| formula | space group | functional | result |
|---|---|---|---|
| LaNi2B2 | I4/mmm | r2SCAN meta-GGA | volume of the conventional unit cell 134.6 Å³; number of atoms in the cell 10 |
| rubidium telluride (Rb2Te) | P6_3/mmc | revPBE+D3(BJ) | volume of the conventional unit cell (6 atoms) 250.3 Å³ |